{"formula": "layered antiperovskite Li7O2Br3", "sg": "I4/mmm", "xc": "r2SCAN0", "total magnetic moment per formula unit [μB]": 0.00}
{"formula": "gallium(III) telluride", "sg": "Cc, monoclinic", "xc": "r2SCAN+rVV10", "total magnetic moment per formula unit [μB]": 0.00}
{"formula": "Lu4B2O9", "sg": "P21/c", "xc": "HSE", "total magnetic moment per formula unit [μB]": 0.00}
{"formula": "Hf2VN4", "sg": "C2/m, monoclinic", "xc": "r2SCAN+rVV10", "total magnetic moment per formula unit [μB]": 0.00}
{"formula": "MnTa2NbO8", "sg": "Imm2, orthorhombic", "xc": "r²SCAN", "remark": "not the ground state", "total magnetic moment per formula unit [μB]": 4.00}
{"formula": "Zr2CCl2", "sg": "P-3m1, trigonal", "xc": "r²SCAN", "total magnetic moment per formula unit [μB]": 0.00}
{"formula": "LuHS", "sg": "P4/nmm, tetragonal", "xc": "r2SCAN+D4", "total magnetic moment per formula unit [μB]": 0.00}
{"formula": "Ag2AlBSe4", "sg": "I-4, tetragonal", "xc": "r2SCAN+rVV10", "total magnetic moment per formula unit [μB]": 0.00}